PET-OMAD-S (machine-learned potential) run on TaW (space group Cmme, #67) finished: unit cell volume (8 atoms) = 132.8 Å³
r2SCAN-L run on rock-salt ScS (space group Fm3̄m, #225) finished: unit cell volume = 140.8 Å³, number of formula units Z = 4